Q: What does PET-OMAD-S+D3(BJ) (machine-learned potential) give for a sheet of ZrSn2S6 (P-31m) (2 layers)?
A: The cleaving energy is 0.53 J m⁻².

Task: estimate the r²SCAN+rVV10 result for In(TeO3)F (P2_1/c).
Answer: calculated SOC-corrected minimum direct gap 4.05 eV

Task: estimate the r²SCAN+rVV10 result for CdIn2SnAs4 (I-42m).
Answer: vib. free energy (50 K) 26 meV per atom, vib. free energy (100 K) 20 meV per atom, vib. free energy (200 K) -4 meV per atom, vib. free energy (298 K) -39 meV per atom, vib. free energy (600 K) -190 meV per atom and vib. free energy (1000 K) -450 meV per atom

Q: What does r2SCAN give for BaMgAgGe2 (I-4m2)?
A: The energy of the highest-frequency phonon mode is 31 meV.